Simulation summary

ZrTiSe4 [P2/m, monoclinic]; HSE06 hybrid DFT; computed least direct gap 0.64 eV; computed band gap with spin-orbit coupling 0.24 eV; computed least direct gap with spin-orbit coupling 0.46 eV
C12H13N7O3 [P-1, triclinic]; HSE06 hybrid DFT; computed least direct gap 3.39 eV; computed band gap with spin-orbit coupling 3.37 eV
CrCoPt2 [P4/mmm, tetragonal]; r2SCAN with spin–orbit coupling; orbital moments (spins along c, Cr) 0.063 μB; orbital moments (spins along c, Co) 0.117 μB; orbital moments (spins along a, Cr) 0.049 μB; orbital moments (spins along a, Pt) 0.058 μB
La2PdSn8 [P4/mmm, tetragonal], 119Sn Mössbauer spectroscopy; r2SCAN meta-GGA; mean isomer shift against CaSnO3 or SnO2 2.47 mm/s
La2BiCuS5 [Pnma, orthorhombic]; HSE06 with spin–orbit coupling; undoped Seebeck coefficient (a, 900 K) 350 μV/K; undoped Seebeck coefficient (b, 900 K) -554 μV/K; undoped Seebeck coefficient (c, 900 K) 324 μV/K
BaMn2N2 [P21/m, monoclinic]; HSE06 hybrid DFT; computed least direct gap 1.44 eV
AgCdInSe3 [Cm, monoclinic], p-type carriers; r2SCAN with spin–orbit coupling (remark: The undoped crystal's own electrons and holes change the coefficient by 10 μV/K or more up to 10¹⁸ per cm³ at 300 K, up to 10¹⁹ at 600 K and up to 10²⁰ at 900 K, and the second set's often at heavier doping and lower temperature too. Those values, of which some even have their sign reversed, hang on the gap, and on giving electrons and holes the same relaxation time. r2SCAN usually makes a gap too narrow. HSE06 gives these bands a gap of 0.71 eV); Seebeck coefficient at 300 K (doping 1e+18 per cm³) 473 μV/K; Seebeck coefficient at 300 K (doping 1e+19 per cm³) 351 μV/K; Seebeck coefficient at 300 K (doping 1e+20 per cm³) 160 μV/K; Seebeck coefficient at 300 K (doping 1e+21 per cm³) 27 μV/K
Bi2NiGaO6 [R3]; r2SCAN+U; highest phonon frequency 621 cm-1; highest longitudinal phonon frequency at gamma 621 cm-1; mean phonon frequency 295 cm-1; Debye temperature of the mean phonon frequency 565 K; widest phonon gap 30 cm-1; zero point energy 54.8 meV/atom